* monoclinic ordered Cd₀.₅Hg₀.₂₅Zn₀.₂₅Te (Cm): r²SCAN E_form -0.46 eV/atom
* rhombohedral Cd₅Hg₂Te₇ (R3m): PET-MAD-S 1.6 (machine-learned potential) E_form -0.48 eV/atom
* rhombohedral TlSrSeI (R3m): r²SCAN+rVV10 E_form -1.49 eV/atom
* tetragonal YSc₂SnB (P4/mmm): r²SCAN E_form -0.64 eV/atom
* monoclinic Al₃Sb₂As (Cm): r²SCAN+SOC (remark: doubtful: it includes the strain energy of another functional's geometry) E_form -0.35 eV/atom
* triclinic C₁₁H₈Cl₂CuN₂O (P1̄): r²SCAN+rVV10 E_form -0.14 eV/atom
* rhombohedral FeGa (R3̄m): r²SCAN E_form -0.10 eV/atom
* triclinic Hf₂Zr₂RuRh₃ (P1): PBEsol E_form -0.76 eV/atom
* cubic V₄Tc₃Ni (Im3̄m): r²SCAN E_form -0.32 eV/atom
* Ba2Cu2Al (R-3m): r²SCAN+rVV10 E_form -0.16 eV/atom
* orthorhombic NbN (niobium nitride) (Cmcm): MACE-MPA-0 (machine-learned potential) E_form -1.00 eV/atom; vs expt.: NbN (phase not stated): formation enthalpy -246.7 kJ/mol (298 K)
* orthorhombic ordered Sn₀.₁Si₀.₅Ge₀.₄ (Imm2): PBEsol E_form 0.06 eV/atom